{"formula": "GdNaTe4", "sg": "P4/nbm, #125", "xc": "r2SCAN+rVV10", "mean Bader basin volume (Na) [Å³]": 10.1, "mean Bader basin volume (Gd) [Å³]": 18.5, "mean Bader basin volume (Te) [Å³]": 38.9}
{"formula": "aragonite-type praseodymium orthoborate", "case": "praseodymium interstitial", "xc": "r2SCAN with HSE06 band edges", "zero phonon line (hole capture at charge +2) [eV]": 3.95, "relaxation energy (hole capture at charge +2) [eV]": 0.98, "mean phonon energy (hole capture at charge +2) [meV]": 59, "classical barrier to nonradiative capture (hole capture at charge +2) [eV]": 2.23, "emission peak if radiative (hole capture at charge +2) [eV]": 2.96, "emission width at 300 K (hole capture at charge +2) [eV]": 0.63}
{"formula": "La4NPTe2", "sg": "P2/m, #10", "xc": "r2SCAN+rVV10", "calculated band gap with spin-orbit coupling [eV]": 0.00}
{"formula": "AgAuF5", "sg": "P-1, #2", "xc": "r2SCAN meta-GGA", "energy above hull [meV/atom]": 0.0, "cohesive energy [eV/atom]": 2.79, "density [g/cm³]": 6.20}
{"formula": "I-42d ZnSnSb2(101) on I-42d AgAlTe2(101), fit 2", "xc": "r2SCAN+rVV10", "work of separation [J/m²]": 0.69, "shortest distance across [Å]": 2.55}
{"formula": "AlCa2GaPd2", "sg": "Ibam, #72", "xc": "r2SCAN meta-GGA", "states at the Fermi level [per eV per atom]": 0.53}
{"formula": "Co8Al", "sg": "I4/mmm", "case": "(100) surface, 11.1 Å film", "xc": "r2SCAN meta-GGA", "surface energy [J/m²]": 2.78}
{"formula": "Hf6MnZn5", "sg": "Immm, #71", "xc": "r2SCAN meta-GGA", "field gradient Vzz (Mn) [×10²¹ V/m²]": -0.80, "field gradient's asymmetry (Mn)": 0.58, "quadrupole coupling size (Mn) [MHz]": 6.39, "highest NQR line (Mn) [MHz]": 1.81}
{"formula": "HgK2S4Si", "sg": "I-42m, #121", "xc": "PET-OMat-S (machine-learned potential)", "lowest optical phonon at the zone centre (negative if imaginary) [cm⁻¹]": 15.08}
{"formula": "C14H12N2O4Pb", "sg": "P-1", "xc": "r2SCAN+rVV10", "mean Bader charge (N) [e]": -1.23, "mean Bader charge (H) [e]": 0.18, "mean Bader charge (Pb) [e]": 1.43, "mean Bader charge (C) [e]": 0.28, "mean Bader charge (O) [e]": -1.27}
{"formula": "LaOSe", "sg": "I4/mmm, #139", "xc": "HSE06 hybrid DFT", "calculated band gap [eV]": 0.00}
{"formula": "ZnHfN2", "sg": "P3m1", "xc": "r2SCAN meta-GGA", "formation energy [eV per atom]": -1.17}
{"formula": "AsCoNb", "sg": "Pnma, #62", "xc": "r2SCAN + spin-orbit coupling", "magnetic anisotropy constant [MJ/m³]": 0.49, "magnetic anisotropy energy [meV per magnetic atom]": 0.13, "magnetic anisotropy field [T]": 5.4, "magnetic hardness parameter": 3.46, "bound on the energy product [kJ/m³]": 10, "spin magnetisation [T]": 0.23}
{"formula": "B2CNi2Th", "sg": "I4/mmm, #139", "xc": "r2SCAN meta-GGA", "phonon energy below which half of the resistivity at 77 K lies [meV]": 12}
{"formula": "copper antimony disulphide", "sg": "Cc, #9", "xc": "r2SCAN shifted to the HSE06 gap", "calculated onset above band gap [eV]": 0.07, "onset of direct absorption at 10 per μm [eV]": 2.08, "direct absorption at 589 nm [per μm]": 11, "efficiency of an ideal solar cell 0.5 μm thick by direct absorption [%]": 28.0}
{"formula": "Fe2Nb2Y", "sg": "I4/mmm, #139", "xc": "r2SCAN meta-GGA", "largest spin moment within a sphere [μB]": 1.49}